Simulation summary

[RPBE] Fe4CoAl2 (R-3m), (11-20) surface: RPBE-calculated adsorption energy E_ads for COOH = -0.89 eV, RPBE-calculated adsorption energy E_ads for HCOO = -1.40 eV, COOH adsorption energy minus HCOO adsorption energy using the RPBE functional = 0.515 eV